DFT results

We ran DFT (r2SCAN) on a (010)-oriented MgN$_2$Ti surface in Pnma (remark: on (010), C next to Ti, H to N) and found that its r2SCAN energy of CH$_4$ fragments coadsorbed on neighboring sites is 0.95 eV.